DFT results

Task: estimate the r2SCAN meta-GGA result for La4PdGe2 (I-42d).
Answer: unit cell volume (Z = 4) 810.9 Å³ and volume per atom 28.96 Å³

Q: What does GGA-PBEsol give for L21 AlCo2Nb?
A: The unit cell volume is 204.2 Å³, the number of formula units Z is 4 and the volume per atom is 12.76 Å³.

Q: What does DFT-LDA give for CaO (calcia) (No. 194)?
A: The unit cell volume (4 atoms) is 52.01 Å³.

Task: estimate the r2SCAN meta-GGA result for ZrMoN2 (P-6m2).
Answer: unit cell volume (4 atoms) 43.80 Å³